Calculated properties

According to r2SCAN+U shifted to the HSE06 gap, K₂PbNiO₄ (C2) has a calculated absorption onset energy minus bandgap of 0.16 eV, a photon energy at which the direct absorption coefficient reaches 10 μm⁻¹ of 2.86 eV, a direct absorption coefficient at 589 nm of 3.0 per μm and a theoretical maximum power conversion efficiency of a 0.5 μm thick solar cell from direct absorption of 22.0 %.
At the r2SCAN+rVV10 shifted to the HSE06 gap level, CdIn₂NpCl₈ (P2/m) shows a calculated absorption onset energy minus bandgap of 0.03 eV, a photon energy at which the direct absorption coefficient reaches 10 μm⁻¹ of 2.01 eV, a direct absorption coefficient at 589 nm of 9.1 per μm and a theoretical maximum power conversion efficiency of a 0.5 μm thick solar cell from direct absorption of 25.5 %.